First-principles data

We ran r2SCAN on ErScNi in Pm, no. 6 and found that its E_f is -0.32 eV per atom. When Ca2Ir2P in C2/c, no. 15 is calculated with r2SCAN, the EFG V_zz (Ca) is 5.11 ×10²¹ V/m², the EFG asymmetry (Ca) is 0.74, the modulus of the calcium nuclear quadrupole coupling e²Qq/h is 5.04 MHz, the highest pure quadrupole resonance frequency of calcium is 1.02 MHz, the EFG V_zz (P) is -3.00 ×10²¹ V/m² and the EFG asymmetry (P) is 0.33. When MgP2 in Pna21 (temperature: 300) is calculated with Boltzmann equation in the hybrid HSE06, the HSE06-BTE ⟨κ_l⟩ at 300 K is 13.62 W/(m K), the smallest principal value of the HSE06 BTE lattice thermal conductivity tensor at 300 K is 11.70 W/(m K), the max-to-min anisotropy ratio of the phonon thermal conductivity at 300 K from HSE06 BTE calculations is 1.37 and the mean frequency-normalised phonon linewidth at 300 K from HSE06 Boltzmann transport is 0.88 %. When a Mg-for-Cu substitution (Mg_Cu) in CuHg2AlS4 in I-4, no. 82 is calculated with r²SCAN with HSE06 band edges, the trap level E_t − E_v (0/+1) is 1.33 eV and the trap depth E_c − E_t (0/+1) is 0.01 eV.